Computed values

monoclinic CrTiF₆ (C2/m) by r2SCAN+U (remark: has imaginary modes) → largest imaginary phonon frequency -40 cm^-1, ω_max 701 cm^-1, highest zone-centre LO frequency 701 cm^-1